Calculated properties

At the r²SCAN+rVV10 level, HgS4Tl2 (I-42d, No. 122) shows a cell volume of 752.1 Å³, a number of formula units Z of 4 and a volume per atom of 26.86 Å³.
According to r²SCAN0, β-lithium metagallate has a cell volume (Z = 4) of 168.3 Å³.
At the rVV10 level, ordered Sc0.5Al0.5N (P4/mmm, No. 123) shows a cell volume (4 atoms) of 41.38 Å³ and a volume per atom of 10.34 Å³.
According to LDA, AsGaInN (R3m, No. 160) has a cell volume (hexagonal axes, Z = 3) of 218.4 Å³ and a volume per atom of 18.20 Å³.
According to r²SCAN+rVV10, BiO6PtTi (P-3, No. 147) has a cell volume (Z = 2) of 218.5 Å³.
At the HSE06 level, CdPb2S5Sn2 (R-3m, No. 166) shows a cell volume (hexagonal axes) of 734.4 Å³ and a number of formula units Z of 3.
At the HSE06 level, Hf2O7Sc2 (C2/m, No. 12) shows a cell volume (Z = 2) of 320.0 Å³.
At the r²SCAN level, AlNi12Ti3 (P4/mmm, No. 123) shows a cell volume (Z = 1) of 180.2 Å³.
At the GGA-PBEsol level, HgMg3N2O (P4/mmm, No. 123) shows a cell volume of 82.53 Å³ and a number of formula units Z of 1.
According to r²SCAN+rVV10, Te3W2 (C2/m, No. 12) has a cell volume of 1562 Å³ and a number of atoms in the cell of 60.
At the r²SCAN+SOC level, Sc8Zr2ZnHg (I4/mmm) shows a cell volume of 552.3 Å³, a number of formula units Z of 2 and a volume per atom of 23.01 Å³.
At the r²SCAN level, Cs3N8O8Sc8Zr4 (P321, No. 150) shows a cell volume of 440.5 Å³ and a number of formula units Z of 1.